First-principles data

orthorhombic Ge3 Os2 (Pbcn) by Boltzmann equation in r2SCAN -> off-diagonal share of the lattice thermal conductivity at 300 K from r2SCAN Boltzmann transport 10.27 %, ratio of largest to smallest principal lattice thermal conductivity at 300 K from the phonon Boltzmann equation at the r²SCAN level 1.39, lowest principal lattice thermal conductivity at 300 K from the phonon Boltzmann equation with r2SCAN force constants 3.34 W m⁻¹ K⁻¹, mean fractional phonon linewidth at T = 300 K from r²SCAN Boltzmann transport calculations 1.33 %, average lattice thermal conductivity at 300 K (r2SCAN) 3.87 W m⁻¹ K⁻¹
cubic ordered In0.75Ga0.25P (P-43m) by Boltzmann equation in r2SCAN+rVV10 -> off-diagonal share of the lattice thermal conductivity at 300 K from r2SCAN Boltzmann transport 0.39 %, ratio of largest to smallest principal lattice thermal conductivity at 300 K from the phonon Boltzmann equation at the r²SCAN level 1.00, lowest principal lattice thermal conductivity at 300 K from the phonon Boltzmann equation with r2SCAN force constants 47.47 W m⁻¹ K⁻¹, mean fractional phonon linewidth at T = 300 K from r²SCAN Boltzmann transport calculations 0.27 %, average κ_lat (r2SCAN+vdW, 300 K) 47.5 W m⁻¹ K⁻¹